Calculated properties

Formula; Space group; Case; Functional; Calculated band gap Eg [eV]
Rh-Cu compound Rh3Cu; P-6m2; (11-20) surface, thickness t = 8.0 Å; r2SCAN-L; 0.00